First-principles data

[TM] Be5 Se2 Te3 (space group I4̄m2): volume of the conventional unit cell (20 atoms) = 397.4 Å³, volume per atom = 19.87 Å³
[PET-OMat-S (machine-learned potential)] Ga5Al3Sb6As2 (space group Cm): unit cell volume (32 atoms) = 907.0 Å³
[r2SCAN+U] Co1 O5 Te2 (space group P4̄2₁m): volume of the unit cell (16 atoms) = 283.8 Å³
[r2SCAN] Pt1 Si2 Ti2 (space group P4/mbm): volume of the conventional unit cell = 146.9 Å³, number of formula units Z = 2, volume per atom = 14.69 Å³
[PBE+D3] Al2 In1 N3 (space group Cm): volume of the unit cell = 290.8 Å³, number of formula units Z = 4
[r2SCAN] GaAlB2Sb4 (space group Pmm2): cell volume V = 187.0 Å³, number of formula units Z = 1
[PBEsol] Ge9 Sn7 (space group P3m1): unit cell volume (16 atoms) = 445.8 Å³, volume per atom = 27.86 Å³
[PBEsol] Ba1 O6 Sr1 Ti2 (space group P4/mmm): unit-cell volume = 121.9 Å³, number of formula units Z = 1
[PBEsol] Be1 Hg2 Se1 Te2 (space group P3m1): unit cell volume (6 atoms) = 171.9 Å³
[r2SCAN] Au1 Mg6 Pd5 (space group Cmmm): unit cell volume = 383.8 Å³, number of atoms in the cell = 24, volume per atom = 15.99 Å³
[PET-OMAD-S (machine-learned potential)] Ca4Au2PbBi (space group R-3m): unit cell volume (hexagonal axes) = 625.7 Å³, number of atoms in the cell = 24
[r2SCAN+rVV10] Cl6 Cu1 In1 Rb2 (space group R3̄m): unit-cell volume (hexagonal axes) = 1544 Å³, number of atoms in the cell = 60
[r2SCAN+rVV10] Cu2 Ge1 Te4 Zn1 (space group I4̄2m): volume of the unit cell (Z = 2) = 429.1 Å³
[LDA] ZrTiSe4 (space group P2/m): cell volume = 131.1 Å³, number of atoms in the cell = 6
[r2SCAN] Cu1 Mn1 Zn3 Zr1 (space group R3m): cell volume V (hexagonal axes, 18 atoms) = 264.9 Å³, volume per atom = 14.71 Å³
[PET-MAD-S 1.6 (machine-learned potential)] Pb1 Pd5 Sn1 (space group R3m): volume of the conventional unit cell (hexagonal axes) = 377.9 Å³, number of atoms in the cell = 21
[r2SCAN] K2Be(SO4)2·2H2O (space group P21/c): unit cell volume = 929.5 Å³, number of atoms in the cell = 76, volume per atom = 12.23 Å³
[PET-MAD-S 1.6+D3(BJ) (machine-learned potential)] Al1 Ga2 Sb3 (space group I4̄m2): cell volume = 343.7 Å³, number of atoms in the cell = 12
[PBEsol] Cd2Zn2Se3Te (space group C2): unit cell volume (16 atoms) = 422.6 Å³
[PBE] hexagonal trilithium phosphide: volume of the conventional unit cell (Z = 2) = 117.6 Å³
[HSE06+D3] valentinite (antimony sesquioxide): volume of the conventional unit cell = 315.4 Å³, number of atoms in the cell = 20
[PBE+U] F6 Fe1 Mn2 (space group P4₂/mnm): unit cell volume (18 atoms) = 244.3 Å³
[r2SCAN+D3(BJ)] Hf1 Pt1 S1 Se3 (space group P3m1): unit cell volume (Z = 1) = 136.9 Å³, volume per atom = 22.82 Å³
[r2SCAN+rVV10] Hg3 Mg1 S2 Se2 (space group R3m): unit cell volume (hexagonal axes) = 635.6 Å³, number of formula units Z = 3, volume per atom = 26.48 Å³